First-principles data

MgPbSe2 in R3m by r²SCAN => unit-cell volume (hexagonal axes) 299.4 Å³, number of atoms in the cell 12, volume per atom 24.95 Å³
Cu2La in P6/mmm by PBEsol => unit-cell volume 59.55 Å³, number of atoms in the cell 3, volume per atom 19.85 Å³
MgPtS3 in R-3 by r2SCAN+rVV10 => unit-cell volume (hexagonal axes) 556.2 Å³, number of formula units Z 6
Mo2S5 in P3m1 by r2SCAN+rVV10 => unit-cell volume 790.4 Å³, number of atoms in the cell 42
Ba2Mg12Zn5 in R-3m by r²SCAN => unit-cell volume (hexagonal axes) 1329 Å³, number of formula units Z 3
C2TiW in Pmm2 by r²SCAN => unit-cell volume (Z = 1) 42.45 Å³
Heusler MnNi2Sn in Fm-3m by PBE => unit-cell volume 222.6 Å³, number of atoms in the cell 16
YNi2GeAs in I4mm by vdW-DF3-opt1 => unit-cell volume (10 atoms) 156.9 Å³
B2 ScRu in Pm-3m by r²SCAN => unit-cell volume 32.56 Å³, number of formula units Z 1
Na4Pu3S8V in R-3m by r²SCAN => unit-cell volume (hexagonal axes) 1073 Å³, number of formula units Z 3
GaO3Sc in R3c by SevenNet-l3i5+D3(BJ) (machine-learned potential) => unit-cell volume (hexagonal axes, 30 atoms) 323.1 Å³
Pd12Ta in Im-3 by PBEsol => unit-cell volume 396.7 Å³, number of atoms in the cell 26
pyrochlore lanthanum zirconate by MACE-MPA-0 (machine-learned potential) => unit-cell volume (88 atoms) 1289 Å³
Ag3Cu3Sn2 in Pmm2 by LDA => unit-cell volume 124.6 Å³, number of atoms in the cell 8
Mn2Ta Laves phase by HSE06+D3 => unit-cell volume 182.6 Å³, number of atoms in the cell 12
ordered Sr3Mg1.5Zn0.5 in P2_1/m by r²SCAN => unit-cell volume (20 atoms) 777.4 Å³
Al4IrRe in F222 by r²SCAN => unit-cell volume (24 atoms) 337.7 Å³
Ni3Te2 in Cmcm by BEEF-vdW => unit-cell volume (20 atoms) 340.4 Å³
CuO2V in C2/c by r2SCAN+U => unit-cell volume 179.5 Å³, number of formula units Z 4
MgZnO2 in Cm by SevenNet-0 (machine-learned potential) => unit-cell volume (8 atoms) 98.48 Å³
Ce3Pd5Si in Imma by r²SCAN => unit-cell volume (Z = 4) 731.5 Å³
AlBNP in Pmm2 by PBE+D3(BJ) => unit-cell volume (Z = 1) 44.00 Å³
PtScZn in Cmcm by SevenNet-l3i5 (machine-learned potential) => unit-cell volume 210.4 Å³, number of formula units Z 4
β-mercuric iodide by vdW-DF3-opt2 => unit-cell volume 463.2 Å³, number of formula units Z 4, volume per atom 38.60 Å³
S3SeZr2 in Pmn2_1 by r2SCAN+rVV10 => unit-cell volume 286.9 Å³, number of formula units Z 2
Al3CuPtTi in Amm2 by PET-MAD-S 1.6 (machine-learned potential) => unit-cell volume (Z = 2) 173.7 Å³
La2MgO12Sr2Ti3 in P2_1/c by r²SCAN => unit-cell volume (Z = 2) 483.2 Å³
Cu2LaLuO2Se2 in P4mm by PBEsol => unit-cell volume 131.0 Å³, number of atoms in the cell 8
NbPt3 in I4/mmm by r²SCAN => unit-cell volume (8 atoms) 125.1 Å³, volume per atom 15.64 Å³
monoclinic Ba2BiO6Ta by HSE06 => unit-cell volume 313.6 Å³, number of atoms in the cell 20
LuFeNO in P4/mmm by HSEsol => unit-cell volume (4 atoms) 47.09 Å³
Al3As5B2 in I-4m2 by PBEsol => unit-cell volume 376.5 Å³, number of formula units Z 2, volume per atom 18.82 Å³